First-principles data

Task: estimate the r2SCAN result for Ca2Au3Zn4In [P-4m2].
Answer: nearest neighbours (Au–Zn) 2.51 Å, nearest neighbours (Zn–In) 2.69 Å and nearest neighbours (Ca–Au) 3.24 Å

Q: What does r2SCAN give for SrPt3As [P4mm]?
A: The colour CIELAB (L*) is 81, the colour CIELAB (a*) is 1, the colour CIELAB (b*) is 4 and the colour CIELAB (C*) is 4.

Q: What does r2SCAN give for the (111) surface plane of L12 MnZn3 [Pm-3m]?
A: The adsorption energy of whole H2O in r2SCAN is -0.37 eV.

Task: estimate the r2SCAN+rVV10 result for Li3UTe4 [P2/c].
Answer: sizes of spin moments (with spin-orbit coupling, U) 1.53 μB

Q: What does r2SCAN+rVV10 with HSE06 band edges give for Al on Zn's site in ZnInGeAs3 [Cm] (in the growth that favours it most) (remark: further charges may be stable)?
A: The formation energy with Fermi level in mid gap is 0.02 eV.

Task: estimate the r2SCAN+U result for double perovskite Ba2NiWO6.
Answer: mean Bader basin volume (Ba) 20.8 Å³, mean Bader basin volume (Ni) 8.9 Å³, mean Bader basin volume (W) 8.4 Å³ and mean Bader basin volume (O) 12.2 Å³

Task: estimate the r2SCAN and r2SCAN+rVV10 result for ordered Cd0.5Zn0.5Se [Pmn21] (remark: signs depend on the cell's orientation).
Answer: Pockels coefficient (r33) 3.14 pm/V, Pockels coefficient (r13) -1.55 pm/V, Pockels coefficient (r23) -1.47 pm/V, Pockels coefficient (r51) -1.44 pm/V and Pockels coefficient (r42) -1.35 pm/V

Task: estimate the an index that was given by hand result for GdIrSi3 [I4mm] (gap: HSE06, wavelength: 248, period: 100, width: 30, height: 150) (remark: with an index that was given by hand).
Answer: wire-grid extinction ratio at 248 nm 25.3 dB, wire-grid transmittance at 248 nm 55 %, film's refractive index n at 248 nm 1.34 and film's extinction coefficient k at 248 nm 2.95